First-principles data

| Formula | Space group | Method | Result | experiment |
|---|---|---|---|---|
| Y2Al2GeSi | Amm2 | DFT (r2SCAN) | shear modulus 65.2 GPa; Young's modulus 158 GPa; Poisson ratio 0.21; density 4.62 g/cm³; hydrostatic bulk modulus 90.6 GPa; universal anisotropy index 0.25 | - |
| Ca$_9$Mn$_2$N$_8$ | Cm, no. 8 | DFT (r2SCAN) | shear modulus 37.6 GPa; Young's modulus 93.9 GPa; Poisson ratio 0.25; density 3.01 g/cm³; hydrostatic bulk modulus 54.2 GPa; universal anisotropy index 1.4 | - |
| Mn$_{22}$PdB$_6$ | Fm-3m, no. 225 | DFT (r2SCAN) | shear modulus 106 GPa; Young's modulus 238 GPa | - |
| CaMg2Ni | Cmcm | DFT (r2SCAN) | shear modulus 20.5 GPa; Young's modulus 53.3 GPa; Poisson ratio 0.30; density 2.80 g/cm³; hydrostatic bulk modulus 43.3 GPa; universal anisotropy index 0.80 | - |
| Hf$_6$Co$_{16}$Ge$_7$ | Fm-3m, no. 225 | DFT (r2SCAN) | shear modulus 108 GPa; Young's modulus 271 GPa; Poisson ratio 0.26; density 11 g/cm³; hydrostatic bulk modulus 187 GPa; universal anisotropy index 0.00 | - |
| C$_{16}$H$_{14}$N$_2$O$_4$ | P-1, no. 2 | r²SCAN+rVV10 | shear modulus 9.4 GPa; Young's modulus 24.3 GPa; Poisson ratio 0.30; density 1.51 g/cm³; hydrostatic bulk modulus 13.9 GPa; universal anisotropy index 20 | - |
| CuAl$_2$CrTi$_2$S$_8$ | Cm, no. 8 | DFT (r2SCAN) | shear modulus 46.1 GPa; Young's modulus 119 GPa; Poisson ratio 0.29; density 3.45 g/cm³; hydrostatic bulk modulus 95.5 GPa; universal anisotropy index 0.24 | - |
| iron monoaluminide | P4/mmm, no. 123 | DFT (r2SCAN) | shear modulus 56.9 GPa; Young's modulus 146 GPa; Poisson ratio 0.28; density 5.45 g/cm³; hydrostatic bulk modulus 105 GPa; universal anisotropy index 12 | FeAl (B2, Pm-3m): Young's modulus 259 GPa, bulk modulus 152 GPa; FeAl (Pm-3m): density 5.6 g/cm³ |
| Ca$_7$Ag$_2$Au$_2$ | Imm2, no. 44 | DFT (r2SCAN) | shear modulus 12.2 GPa; Young's modulus 32.8 GPa; Poisson ratio 0.34; density 4.55 g/cm³; hydrostatic bulk modulus 34.5 GPa; universal anisotropy index 1.2 | - |
| Gd$_3$CoNi | C2/m, no. 12 | DFT (r2SCAN) | shear modulus 21.3 GPa; Young's modulus 55.9 GPa; Poisson ratio 0.31; density 8.41 g/cm³; hydrostatic bulk modulus 49.1 GPa; universal anisotropy index 0.53 | - |
| HfNb$_2$Au$_6$ | R-3m, no. 166 | DFT (r2SCAN) | shear modulus 60.0 GPa; Young's modulus 162 GPa; Poisson ratio 0.35; density 16.2 g/cm³; hydrostatic bulk modulus 177 GPa; universal anisotropy index 1.0 | - |
| Cr$_5$Se$_6$S$_2$ | C2/m, no. 12 | DFT (r2SCAN) | shear modulus 34 GPa; Young's modulus 86 GPa | - |
| Ca3UO6 | P21/c | DFT (r2SCAN) | shear modulus 53 GPa; Young's modulus 137 GPa | - |
| caesium hexachloroplumbate(IV) | Fm-3m, no. 225 | r²SCAN+rVV10 | shear modulus 8.4 GPa; Young's modulus 21.4 GPa; Poisson ratio 0.27; density 4.09 g/cm³; hydrostatic bulk modulus 15.5 GPa; universal anisotropy index 0.60 | - |
| lanthanum orthoarsenate | I4$_1$/a, no. 88 | r²SCAN+rVV10 | shear modulus 54 GPa; Young's modulus 143 GPa | - |
| Cs$_3$RbCr$_3$GeBr$_6$Cl$_6$ | R-3m, no. 166 | r²SCAN+rVV10 | shear modulus 19 GPa; Young's modulus 48 GPa | - |